Simulation summary

## SrRu2GeSi (Fdd2)
DFT (r2SCAN) results
net moment: 0.00 μB/formula unit

## CaLaCoNbO6 (Pc)
hybrid DFT (HSE06) results
net moment: 0.00 μB/formula unit

## CaBeBr4 (Cmcm)
rev-vdW-DF2 results
net moment: 0.00 μB/formula unit

## sarcopside-type Ni3(PO4)2
r2SCAN+U+rVV10 results
remark: the magnetic order is undecided
net moment: 2.00 μB/formula unit

## CrAu2 (Pnma)
DFT (r2SCAN) results
net moment: 0.00 μB/formula unit

## Ca2Hg3CdO6 (P-3m1)
DFT (r2SCAN) results
net moment: 0.00 μB/formula unit

## Pb2CoCdO4 (P4/mmm)
rVV10 results
remark: another spin order may be lower
net moment: 1.23 μB/formula unit

## RbLiO (Pnma)
optB86b-vdW results
net moment: 0.00 μB/formula unit

## Sc2RhPd (Fm-3m)
DFT-PBE results
net moment: 0.00 μB/formula unit

## CuV5O12 (C2)
hybrid DFT (HSE06) results
remark: the magnetic order is undecided
net moment: 2.00 μB/formula unit

## Cd11Ti(CN2)12 (C2/m)
B3LYP results
remark: the magnetic order is undecided
net moment: 2.00 μB/formula unit

## CsSrBi (Pnma)
r2SCAN+rVV10 results
net moment: 0.00 μB/formula unit